Simulation summary

La1 Sr4 Zn5 (P4/mmm) by r2SCAN => electronic density of states at the Fermi level N(E_F) 0.67 per eV per atom
ScCoPtGa (F-43m) by r2SCAN => electronic density of states at the Fermi level N(E_F) 0.26 per eV per atom
Ti5TaSn2 (P-4m2) by r2SCAN => electronic density of states at the Fermi level N(E_F) 1.00 per eV per atom
Au2 In1 Ti2 (P4/mbm) by r2SCAN => electronic density of states at the Fermi level N(E_F) 0.38 per eV per atom